[r2SCAN+rVV10] rhombohedral Y2Mn3Cu (space group #166): conventional cell volume (hexagonal axes) = 341.6 Å³, number of formula units Z = 3